Task: estimate the r2SCAN+U result for O<sub>4</sub>WY (No. 65).
Answer: stiffness matrix element C<sub>44</sub> 41.3 GPa, stiffness matrix element C<sub>55</sub> 145 GPa and stiffness matrix element C<sub>66</sub> 32.1 GPa